Task: estimate the r2SCAN meta-GGA result for the amorphous-SiO₂/mostly crystalline HfO₂ interface with an oxide layer of Dy and Rb in a 75:25 ratio (remark: a learned potential made the glass).
Answer: threshold voltage shift -0.789 V, thickness increase 2.646 angstrom and excess energy per cation over the crystalline oxide -0.557 eV